DFT results

r²SCAN predicts that elemental silicon has a unit cell volume of 161.8 Å³ and a number of atoms in the cell of 8.
r²SCAN predicts that V2Pd2Pt (Immm) has a unit cell volume of 144.3 Å³, a number of formula units Z of 2 and a volume per atom of 14.43 Å³.
r²SCAN gives Mg2Nb2C (P-3m1) a unit cell volume (Z = 1) of 86.15 Å³ and a volume per atom of 17.23 Å³.
r²SCAN predicts that Y$_3$ZrSb$_5$ (No. 193) has a unit cell volume (18 atoms) of 471.4 Å³.